Computed values

Compound & Space group & Theory & Result \\
\hline
Sr$_{2}$CaPtO$_{6}$ & #14 & r²SCAN & mean Sr Bader volume 16.6 Å3; mean Ca Bader volume 10.8 Å3; mean Pt Bader volume 11.0 Å3; mean O Bader volume 13.8 Å3 \\
Sr$_{3}$P$_{2}$S$_{8}$ & #164 & r²SCAN & mean Sr Bader volume 19.8 Å3; mean P Bader volume 9.1 Å3; mean S Bader volume 29.2 Å3 \\
PtAgBi & #216 & r²SCAN & mean Pt Bader volume 23.0 Å3; mean Ag Bader volume 20.1 Å3; mean Bi Bader volume 24.7 Å3 \\
LaPd$_{4}$Ag & #216 & r²SCAN & mean La Bader volume 19.6 Å3; mean Pd Bader volume 17.8 Å3; mean Ag Bader volume 19.6 Å3 \\
BaCaPdAl & R3m & r²SCAN+rVV10 & mean Ba Bader volume 41.0 Å3; mean Ca Bader volume 30.5 Å3; mean Pd Bader volume 41.0 Å3; mean Al Bader volume 20.2 Å3 \\
Y2CoZn & P4/mmm & r²SCAN & mean Y Bader volume 16.8 Å3; mean Co Bader volume 24.6 Å3; mean Zn Bader volume 26.5 Å3 \\
Cu$_{2}$HfSeS$_{2}$ & #12 & r²SCAN & mean Cu Bader volume 13.6 Å3; mean Hf Bader volume 12.6 Å3; mean Se Bader volume 29.2 Å3; mean S Bader volume 23.7 Å3 \\
CmPoCl & #62 & r²SCAN+rVV10 & Bader basin volume averaged over Cm sites 20.7 Å3; mean Po Bader volume 38.3 Å3; mean Cl Bader volume 23.6 Å3 \\
Mg2AlSi2 & P-1 & r²SCAN & mean Mg Bader volume 6.9 Å3; mean Al Bader volume 10.1 Å3; mean Si Bader volume 33.7 Å3 \\
LiGaAs$_{2}$O$_{7}$ & #5 & r²SCAN & mean Li Bader volume 3.4 Å3; mean Ga Bader volume 6.8 Å3; mean As Bader volume 7.3 Å3; mean O Bader volume 14.2 Å3 \\
TlCuSn$_{2}$S$_{4}$ & #63 & r²SCAN & mean Tl Bader volume 29.5 Å3; mean Cu Bader volume 12.7 Å3; mean Sn Bader volume 18.6 Å3; mean S Bader volume 25.8 Å3 \\
cubic perovskite SrPdH$_{3}$ & - & r²SCAN & mean Sr Bader volume 17.4 Å3; mean Pd Bader volume 19.3 Å3; mean H Bader volume 6.4 Å3 \\
CsS$_{2}$AtO$_{8}$ & #12 & r²SCAN & mean Cs Bader volume 35.9 Å3; mean S Bader volume 3.8 Å3; mean At Bader volume 28.8 Å3; mean O Bader volume 17.4 Å3 \\
Y$_{3}$HfCo$_{8}$ & #160 & r²SCAN & mean Y Bader volume 14.2 Å3; mean Hf Bader volume 14.8 Å3; mean Co Bader volume 15.3 Å3 \\
C$_{6}$H$_{16}$Cl$_{2}$GeP$_{2}$ & #15 & r²SCAN+rVV10 & mean Ge Bader volume 23.6 Å3; mean C Bader volume 11.9 Å3; mean P Bader volume 11.2 Å3; mean H Bader volume 6.2 Å3; mean Cl Bader volume 32.8 Å3 \\
NiRuRh6 & P4/mmm & r²SCAN & mean Ni Bader volume 10.5 Å3; mean Ru Bader volume 13.2 Å3; mean Rh Bader volume 13.9 Å3 \\